Ca2PdAl7 (space group P-4m2) was studied in r2SCAN, where its mean Bader basin volume (Ca) equals 14.6 Å³, its mean Bader basin volume (Pd) equals 28.8 Å³ and its mean Bader basin volume (Al) equals 20.5 Å³. CuV3(PO4)6 (space group R3) was studied in r2SCAN, where its electrons per atom (filled shells, Cu 3d) equals 8.8, its band centre from the valence band top (filled shells, Cu 3d) equals -3.36 eV, its electrons per atom (filled shells, V 3d) equals 2.9, its band centre from the valence band top (filled shells, V 3d) equals -4.41 eV, its electrons per atom (filled shells, P 3p) equals 1.0 and its band centre from the valence band top (filled shells, P 3p) equals -5.21 eV. Ag4TeCl2 (space group Cc) was studied in r2SCAN+rVV10, where its electrons per atom (filled shells, Cl 3p) equals 5.6 and its band centre from the valence band top (filled shells, Cl 3p) equals -3.52 eV. Within r2SCAN with HSE06 band edges, interstitial O in Bi2SiO5 (space group Cmc21) (in the growth that favours it most) (remark: further charges may be stable) is found to have a formation energy with Fermi level at valence band top (charge +2) of 1.33 eV, a formation energy with Fermi level at valence band top (charge 0) of 2.65 eV, a formation energy with Fermi level at valence band top (charge -1) of 4.26 eV and a formation energy with Fermi level at valence band top (charge -2) of 5.96 eV.